crystal; symmetry; functional; result
monoclinic W3Ta2MoAl2; Pm; DFT-r2SCAN; "volume of the unit cell 127.4 Å³; number of atoms in the cell 8"
rhombohedral TiMoCSi; R3m; DFT-PBEsol; volume of the unit cell (hexagonal axes, 12 atoms) 153.3 Å³
tetragonal MnCo2Ga3; P4/mmm; DFT-r2SCAN; "volume of the unit cell 74.40 Å³; number of atoms in the cell 6"
tetragonal W3Si2; P4/mbm; DFT-HSE06; volume of the unit cell (Z = 2) 141.9 Å³
orthorhombic BaSbTe2F; Pmn21; r2SCAN+rVV10; "volume of the unit cell 310.6 Å³; number of atoms in the cell 10"
orthorhombic Pd2Te; Cmcm; vdW-DF-cx; "volume of the unit cell (12 atoms) 238.9 Å³; volume per atom 19.91 Å³"
orthorhombic CoTaC2; Pnma; DFT-PBE; "volume of the unit cell (Z = 4) 159.8 Å³; volume per atom 9.990 Å³"
monoclinic Ni2CuAg5Al2; Pm; MACE-MPA-0 (machine-learned potential); "volume of the unit cell 155.8 Å³; number of formula units Z 1"
hexagonal Mg3Rh2PtIn3; P-62m; DFT-r2SCAN; "volume of the unit cell 159.1 Å³; number of atoms in the cell 9"
hexagonal Zr6Al5C9; P63/mmc; r2SCAN+rVV10; volume of the unit cell (Z = 2) 490.0 Å³
orthorhombic Ba2CdSe3; Pnma; DFT-PBEsol; "volume of the unit cell 726.0 Å³; number of atoms in the cell 24"
Na3Ag3Sb2; R-3m; DFT-r2SCAN; "volume of the unit cell (hexagonal axes, Z = 3) 620.1 Å³; volume per atom 25.84 Å³"